Simulation summary

Compound, Symmetry, Theory, Result
hexagonal intermetallic LiCu6In, P-6m2, GGA-PBEsol, unit cell volume (Z = 1) 101.7 Å³
cubic manganese zinc carbide Mn3ZnC, Pm-3m, SevenNet-l3i5 (machine-learned potential), unit cell volume (5 atoms) 58.24 Å³
ε-Ag3Sn, Pmmn, GGA-PBE, cell volume (8 atoms) 156.4 Å³; volume per atom 19.56 Å³
orthorhombic lanthanum uranium oxide LaUO4, Fddd, r²SCAN, unit cell volume (Z = 8) 684.0 Å³
rhombohedral Zr3TeSe3S2, R3, PET-OMAD-S (machine-learned potential), "volume of the unit cell (hexagonal axes, Z = 3) 675.8 Å³"
Na2P2S6, P21/m, r²SCAN, unit-cell volume (20 atoms) 482.0 Å³
La9Ru2Sn3, P-3m1, GGA-PBEsol, unit cell volume 428.3 Å³; number of atoms in the cell 14
orthorhombic SrMgHF3, Cmc21, r²SCAN, unit-cell volume (24 atoms) 318.5 Å³
monoclinic Ge4Sn3C, Pm, r²SCAN, conventional cell volume (Z = 1) 191.0 Å³
In4P3As, P-4m2, PET-OMAD-S (machine-learned potential), unit-cell volume 208.7 Å³; number of atoms in the cell 8; volume per atom 26.09 Å³
cubic intermetallic ScAgSn, F-43m, OFR2, cell volume 266.4 Å³; number of formula units Z 4; volume per atom 22.20 Å³
Sb2Ge2O7, C2/m, SevenNet-l3i5 (machine-learned potential), volume of the unit cell (22 atoms) 321.2 Å³; volume per atom 14.60 Å³
tetragonal tungsten titanium silicide W3TiSi8, P4/mmm, PET-OMAD-S (machine-learned potential), unit cell volume 161.8 Å³; number of atoms in the cell 12; volume per atom 13.49 Å³
monoclinic Ca(NH3)2Br2, C2/m, r2SCAN+rVV10, volume of the conventional unit cell (22 atoms) 336.8 Å³
orthorhombic intermetallic TaMoCo3Al3, Pmm2, GGA-PBEsol, volume of the unit cell 105.8 Å³; number of atoms in the cell 8; volume per atom 13.23 Å³
tetragonal intermetallic WPd6Ag, P4/mmm, r²SCAN, cell volume V (8 atoms) 121.2 Å³